According to PBEsol+DMFT at 600 K, paramagnetic, MgZn2FeSn2O8 (P2221, orthorhombic) (double counting: following, bands: pbesol, kelvin: 600) has a DMFT band gap in the paramagnetic phase of 0.9 eV, a largest PM-state long-lived site magnetic moment along one axis calculated with DMFT of 3.85 Bohr magnetons and a maximum DMFT instantaneous local moment √⟨m_z²⟩ of 3.87 Bohr magnetons.